Computed values

orthorhombic CuNiRhO4 (No. 74); r2SCAN+U; magnetic moment at the Cu site 0.57 μB; magnetic moment at the Ni site -1.48 μB; magnetic moment at the Rh site 0.40 μB
La3In4 (Immm); r²SCAN; 5d orbital population per La atom (occupied states) 2.0; mean energy of the filled lanthanum 5d states measured from the Fermi level -1.27 eV; 4f orbital population per La atom (occupied states) 0.1; mean energy of the filled lanthanum 4f states measured from the Fermi level -0.90 eV; 5s orbital population per In atom (occupied states) 1.1; mean energy of the filled indium 5s states measured from the Fermi level -5.50 eV